Simulation summary

Within r2SCAN+rVV10, BiNi2Te3 in C2/m, #12 is found to have an interband ε2 (3 eV) of 10 and an interband ε2 (5 eV) of 6.8.

Within r2SCAN+rVV10, BaBr9Cs3Mg2 in P-3m1, #164 is found to have an energy above hull of 58 meV/atom, a cohesive energy of 3.44 eV/atom and a density of 4.08 g/cm³.

Nb on Sn's site in Ba6SnNb4O18 in R-3m was studied in DD-RSH-CAM, where its transition level above valence band (+1/0) equals 4.49 eV, its transition level below conduction band (+1/0) equals 1.37 eV, its transition level above valence band (0/-1) equals 4.72 eV and its transition level below conduction band (0/-1) equals 1.14 eV.

Within r2SCAN, Mn3Fe13 in Amm2 is found to have a net magnetic moment of 2.3 μB/atom.

In3N7Sc4 in I4/mmm, #139 (+0.5% biaxial strain in the (001) plane) was studied in r2SCAN, where its lattice constant a equals 3.251 Å, its lattice constant c equals 32.00 Å, its density equals 6.109 g/cm³, its mean distance to the nearest neighbour equals 2.243 Å, its shortest distance from Sc to its first shell of neighbours equals 2.203 Å and its longest distance from Sc to its first shell of neighbours equals 2.300 Å.

Within r2SCAN+rVV10, cubic GaP (110) covered by tetragonal BaHfN2 (001) is found to have a work of separation of 0.43 J/m², a shortest distance across of 3.26 Å and an interface dipole of -1.91 eV.

CuMn3Ni2O24P6 in P1, #1 was studied in r2SCAN+U, where its density equals 3.68 g/cm³.

Within r2SCAN, CrNi2Pt in I-4m2, #119 is found to have a permittivity at 633 nm (ε1) of -3.2 and a permittivity at 633 nm (ε2) of 29.

Within r2SCAN + spin-orbit coupling, Al12V in Im-3, #204 is found to have an orbital moments (spins along a, V) of -0.007 μB.

Within MACE-MPA-0 (machine-learned potential), Sc4Pt2PdNi in R-3m (at 12 GPa) is found to have a volume of 16 Å³/atom.

Within r2SCAN, the (10-10) wurtzite aluminium nitride surface is found to have a surface energy of 2.4 J/m2.

Within r2SCAN, Sr3Zn3Bi in P63/m is found to have a resistivity times mean free path along worst axis of 553 ×10⁻¹⁶ Ω m².

Si_P in pseudocubic P4Si3 in P-43m, #215 (in the growth that favours it most) was studied in r2SCAN with HSE06 band edges, where its formation energy with Fermi level in mid gap equals 1.32 eV.

Br6CsIn2Pm in R3, #146 was studied in r2SCAN+rVV10 shifted to the HSE06 gap, where its refractive index at long wavelengths equals 1.98, its electronic permittivity equals 3.90, its refractive index at 589 nm equals 2.07, its birefringence at long wavelengths equals 0.027, its birefringence at 589 nm equals 0.035 and its Abbe number equals 14.

Hf4ScSe8 in R-3m, #166 was studied in r2SCAN, where its mean Bader charge (Sc) equals 1.70 e, its mean Bader charge (Hf) equals 1.95 e and its mean Bader charge (Se) equals -1.19 e.

Interstitial Co in 2H-AgCoO2 in P63/mmc was studied in r2SCAN with HSE06 band edges (remark: further charges may be stable), where its unpaired electrons (charge +2) equals 3, its unpaired electrons (charge +1) equals 4 and its unpaired electrons (charge 0) equals 5.

the (100) AsCuGa2Te2 surface in I-4m2, #119 (top layer AsCuGa2Te2, then AsCuGa2Te2, from the bulk band edges) was studied in r2SCAN+rVV10, where its surface electron affinity equals 4.2 eV.

Within r2SCAN, MnAlCm3S7 in P63, #173 is found to have a hole mass (in the ab plane) of 7.5 m_e and a hole mass (along c) of 3.2 m_e.

Se vacancy in GaSe in P-6m2 (site 2g at 0 0 0.35) was studied in r2SCAN+rVV10 with HSE06 band edges, where its transition level above valence band (0/-1) equals 1.06 eV, its transition level below conduction band (0/-1) equals 0.78 eV, its transition level above valence band (-1/-2) equals 1.46 eV and its transition level below conduction band (-1/-2) equals 0.38 eV.

Within r2SCAN, V_P[0] (next to 3 Ga and 1 In) in As3Ga5InP3 in Pmm2, #25 (24-atom cell, from the pure elements) is found to have a formation energy of 3.2 eV.

Within r2SCAN+rVV10, Br6Fr2Pd in Fm-3m, #225 is found to have a formation energy of -1.2 eV/atom.

Free carriers (electrons) in AsCuHfSi in P4/nmm, #129 was studied in r2SCAN + spin-orbit coupling (remark: The undoped crystal's own electrons and holes change the coefficient by 10 μV/K or more up to 10²¹ per cm³ at 300 K, up to 10²¹ at 600 K and up to 10²¹ at 900 K, and the second set's often at heavier doping and lower temperature too. Those values hang on the overlap, and on giving electrons and holes the same relaxation time. r2SCAN can close a real gap), where its Seebeck coefficient at 300 K (doping 1e+18 per cm³) equals -6 μV/K, its Seebeck coefficient at 300 K (doping 1e+19 per cm³) equals -6 μV/K, its Seebeck coefficient at 300 K (doping 1e+20 per cm³) equals -6 μV/K and its Seebeck coefficient at 300 K (doping 1e+21 per cm³) equals -4 μV/K.

F6NaRb2Rh in Fm-3m, #225 was studied in r2SCAN, where its highest phonon frequency equals 566 cm-1, its highest longitudinal phonon frequency at gamma equals 566 cm-1, its mean phonon frequency equals 233 cm-1, its Debye temperature of the mean phonon frequency equals 446 K, its widest phonon gap equals 207 cm-1 and its zero point energy equals 43.3 meV/atom.

Within r2SCAN, Be2F8K2Pb in R-3m, #166 is found to have an energy above hull of 0.0 meV/atom, a cohesive energy of 4.69 eV/atom, a density of 4.39 g/cm³ and a formation energy with spin-orbit coupling of -3.184 eV/atom. In the lab, it shows a density of 4.29 g/cm³ (palmierite type, X-ray diffraction).